First-principles data

[r²SCAN+rVV10] Hf2SbSe6 (C2/m): interband ε2 (0.5 eV) = 2.8, interband ε2 (0.75 eV) = 4.9, interband ε2 (1 eV) = 5.5, interband ε2 (1.25 eV) = 3.1, interband ε2 (1.5 eV) = 5.2, interband ε2 (2 eV) = 8.4
[r2SCAN meta-GGA] Ba3CaTe2O9 (P-3m1): absorption of a small sphere in water (400 to 700 nm) = 7.3 μm²/μm³, absorption of a small sphere in water (700 to 1350 nm) = 13 μm²/μm³
[HSE06 hybrid DFT] huntite-type CeSc3(BO3)4: calculated least direct gap = 4.79 eV
[r2SCAN meta-GGA] Ca3AlSn2 (Pnma): energy above hull = 49 meV/atom, cohesive energy = 3.33 eV/atom, density = 3.58 g/cm³, formation energy with spin-orbit coupling = -0.609 eV/atom
[r2SCAN meta-GGA] V4Mo3Cr (P4/mmm): wavelength (dip in reflectance) = 410 nm, reflectance (dip in reflectance) = 56 %
[HSEsol] Co4PdPt3 (I4/mmm) (remark: doubtful: it relaxed to a cell whose proportions differ from the given one's by over 8%): volume = 14 Å³/atom
[r2SCAN meta-GGA] PdSe (P42/mbc): electron Frohlich coupling = 0.066, electron polaron binding = 1.0 meV, electron polaron mass = 0.36 m_e, hole Frohlich coupling = 0.117, hole polaron binding = 1.8 meV, hole polaron mass = 1.2 m_e
[r2SCAN meta-GGA] Rh3Zn8 (C2/m): interband ε2 (0.5 eV) = 68, interband ε2 (0.75 eV) = 44, interband ε2 (1 eV) = 28, interband ε2 (1.25 eV) = 23, interband ε2 (1.5 eV) = 18, interband ε2 (2 eV) = 14
[r2SCAN meta-GGA] CaSeO4 (Cmce): energy of formation = -1.8 eV/atom; vs expt.: CaSeO4 (phase not stated): formation enthalpy -1120 kJ/mol
[r2SCAN meta-GGA] YZr3N4 (Cmmm), (110) face, half a layer of YZr termination above 2 N: tensile surface stress averaged over directions = 1.2 N/m
[r²SCAN + SOC] Zn3TeSe2 (Cc), electrons as charge carriers: highest power factor over relaxation time (300 K) = 1.4 ×10¹⁰ W/(m K² s), highest power factor over relaxation time (600 K) = 3.8 ×10¹⁰ W/(m K² s), highest power factor over relaxation time (900 K) = 6.8 ×10¹⁰ W/(m K² s)
[r²SCAN + SOC] BiGa2O2(AsO4) (C2/c), p-type transport: Seebeck coefficient at 600 K (doping 1e+18 per cm³) = 775 μV/K, Seebeck coefficient at 600 K (doping 1e+19 per cm³) = 576 μV/K, Seebeck coefficient at 600 K (doping 1e+20 per cm³) = 378 μV/K, Seebeck coefficient at 600 K (doping 1e+21 per cm³) = 184 μV/K
[r2SCAN meta-GGA] La4As3O4 (Amm2): elastic constant (C11) = 138 GPa, elastic constant (C12) = 40.5 GPa, elastic constant (C13) = 43.5 GPa, elastic constant (C22) = 149 GPa, elastic constant (C23) = 51.5 GPa, elastic constant (C33) = 104 GPa
[r²SCAN + SOC] Ga4As3N (P-43m), electrons as charge carriers (remark: The undoped crystal's own electrons and holes change the coefficient by 10 μV/K or more up to 10²⁰ per cm³ at 300 K, up to 10²⁰ at 600 K and up to 10²⁰ at 900 K, and the second set's often at heavier doping and lower temperature too. Those values, of which some even have their sign reversed, hang on the overlap, and on giving electrons and holes the same relaxation time. r2SCAN can close a real gap. HSE06 gives these bands no gap): highest power factor over relaxation time (300 K) = 1.2 ×10¹⁰ W/(m K² s), highest power factor over relaxation time (600 K) = 4.7 ×10¹⁰ W/(m K² s), highest power factor over relaxation time (900 K) = 10 ×10¹⁰ W/(m K² s)
[r2SCAN meta-GGA] YRuRh (Imma): permittivity at 633 nm (ε1) = -11, permittivity at 633 nm (ε2) = 32
[r²SCAN+D3(BJ)] LaOI (P4/nmm) (remark: doubtful: two programs disagree under rev-vdW-DF2): lattice constant c = 9.164 Å; vs expt.: a = 4.14, c = 9.14 Å (PbFCl type)